Computed values

tetragonal Sc3S4 (I4/mmm) was studied in r2SCAN meta-GGA, where its formation energy equals -2.17 eV/atom.

KB3H8 (Cmcm) was studied in r2SCAN meta-GGA, where its electrons per atom (filled shells, K 3p) equals 6.0, its band centre from the valence band top (filled shells, K 3p) equals -11.80 eV, its electrons per atom (filled shells, B 2p) equals 2.6, its band centre from the valence band top (filled shells, B 2p) equals -2.16 eV, its electrons per atom (filled shells, H 1s) equals 0.9 and its band centre from the valence band top (filled shells, H 1s) equals -2.83 eV.

tetragonal Sc3CoNi2 (P4/mmm) was studied in r2SCAN meta-GGA, where its reflectance (450 nm) equals 41 %, its reflectance (550 nm) equals 38 %, its reflectance (633 nm) equals 40 % and its reflectance (650 nm) equals 41 %.

Within PET-OMat-S (machine-learned potential), rhombohedral MgZn4SeTe4 (R3m) is found to have a bulk modulus of 42 GPa.

orthorhombic MgCd2S3 (Imm2) was studied in r2SCAN meta-GGA, where its nearest neighbours (Mg–S) equals 2.45 Å and its nearest neighbours (Cd–S) equals 2.54 Å.

As measured, unstrained MnCo2Si (L21, Fm-3m) has an ordered moment of 3.6 μB (for Mn). Heusler MnCo2Si (Fm-3m) (-0.8% biaxial strain in the (001) plane) was studied in SCAN, where its density of states within about 0.2 eV of the Fermi level equals 0.277 states/eV per atom, its mean Fermi velocity equals 5.638 10⁵ m/s, its spin polarisation near the Fermi level equals 99.75 % and its largest spin moment on one atom equals 3.104 μB.

Within DFT (PBEsol), tetragonal Al4NP2As (P-4m2) is found to have a lowest optical phonon at the zone centre (negative if imaginary) of 82.01 cm⁻¹.

triclinic CaV(BO3)2 (P-1) was studied in r2SCAN+U, where its rms displacement along one axis at 298 K (Ca) equals 0.086 Å, its rms displacement along one axis at 298 K (V) equals 0.066 Å, its rms displacement along one axis at 298 K (B) equals 0.074 Å and its rms displacement along one axis at 298 K (O) equals 0.084 Å.

Within SCC-DFTB+LJ (tight binding), C14H8S2 (P21/c) (at 4 GPa) is found to have a hole mass (harmonic mean over directions) of 3.368 m_e.

Within r2SCAN+rVV10, monoclinic Ba2CeAg2Se5 (C2/m) is found to have a field gradient Vzz (Ag) of 4.45 ×10²¹ V/m², a field gradient's asymmetry (Ag) of 0.12, a field gradient Vzz (Ba) of 7.08 ×10²¹ V/m², a field gradient's asymmetry (Ba) of 0.08, a quadrupole coupling size (Ba) of 40.4 MHz and a highest NQR line (Ba) of 20.2 MHz.

The (100) surface of tetragonal La2ScAlO6 (I4/m) was studied in r2SCAN meta-GGA, where its surface ionization energy equals 6.09 eV.

Within r2SCAN+rVV10, monoclinic Ba2CaAg2S4 (C2/m) (at 300 K) is found to have a frequency below which heat is carried (50%) of 32 cm-1 and a frequency below which heat is carried (90%) of 144 cm-1.